trigonal BaF6GaRb in P-31c, #163 by DFT-r2SCAN → electric field gradient Vzz at Rb 8.69 ×10²¹ V/m², EFG asymmetry parameter η at the Rb site 0.00, absolute value of the nuclear quadrupole coupling constant of rubidium 28.0 MHz, highest zero-field quadrupole resonance frequency of the Rb nuclei 14.0 MHz, electric field gradient Vzz at Ba 11.6 ×10²¹ V/m², EFG asymmetry parameter η at the Ba site 0.00
hexagonal Fe3Zn in P-6m2, #187 by HSE12 → volume 11.1 Å³ per atom
monoclinic HfO6PbSr2 in P2_1/c, #14 by DFT-r2SCAN → E_f -2.79 eV/atom
tetragonal Hf3Pt5 in P4/mmm, #123 by DFT-r2SCAN → elastic shear modulus 71.4 GPa, Young's modulus 192 GPa, negative ratio of transverse to axial strain 0.34, mass density 18 g/cm³, bulk modulus under hydrostatic loading 204 GPa, universal anisotropy index A^U 1.0
triclinic Ag4NiTe4 in P-1, #2 by r2SCAN+rVV10 → total magnetic moment per atom 0.00 μ_B/atom
BaSiO3 in P212121, Cu on Si's site by the study of a defect (r2SCAN, against HSE06's band edges) → ΔEf of the defect at midgap under optimal growth conditions for its formation 1.85 eV
Rb3Fe2I8 in P1 by r2SCAN+U+rVV10 → effective mass of electrons in the [1−10] direction 1.9 m₀, effective mass of electrons in the [110] direction 13 m₀
trigonal F2O6P2Pt in P-3, #147, T/K = 600 by r2SCAN+rVV10 → κL,a 4.6 W/m-K, lattice thermal conductivity κl in the b direction 4.6 W/m-K
amorphous In50Zn50 oxide by r2SCAN with HSE06's shift (remark: a learned potential made the glass) → n at 633 nm 2.156
orthorhombic AlCoFe14 in Cmmm, #65 by r2SCAN with spin–orbit coupling → spin magnetization μ₀M 2.37 T
monoclinic AlTaO4 (aluminum orthotantalate) in C2/c, #15 by DFT-r2SCAN (remark: doubtful) → wavenumber of the lowest-lying optical phonon at the Brillouin zone centre (negative if imaginary) 167.7 1/cm, mean electronic dielectric constant ε∞ 4.657, polarization-averaged long-wavelength refractive index 2.158
hexagonal Ga2Ra in P6/mmm, #191 by DFT-r2SCAN → reflectance at a wavelength of 450 nm 49 %, reflectance at a wavelength of 550 nm 40 %, reflectance at a wavelength of 633 nm 33 %, reflectance at a wavelength of 650 nm 34 %
Sc6CO5 in C2/m by DFT-r2SCAN → ρλ figure of merit along the worst transport axis 12.7 ×10⁻¹⁶ Ω m²
rhombohedral Ca3La3S8Y in R-3m, #166 by r2SCAN+rVV10 → mean ε2 over 800–2500 nm (interband only, no Drude term) 1.7
tetragonal Cd2CsRbSb2 in P4mm, #99 by DFT-r2SCAN → electronic DOS in a window of about ±0.2 eV centered on the Fermi energy 0.076 states/eV per atom
rhombohedral Ge4Se3Te in R3m, #160, hydrogen interstitial, at the chemical potential limit most favorable to the defect by r2SCAN+rVV10 with HSE06 band edges (remark: further charges may be stable) → formation energy ΔEf with the Fermi level at the center of the bandgap 1.48 eV